Computed values

According to DFT-HSE06, rhombohedral Pd$_{3}$InSnBi [R3, #146] has a cell volume (hexagonal axes) of 370.0 Å³ and a number of atoms in the cell of 18. According to BEEF-vdW, orthorhombic NiSn$_{4}$ [Ccce, #68] has a cell volume (Z = 4) of 482.4 Å³ and a volume per atom of 24.12 Å³.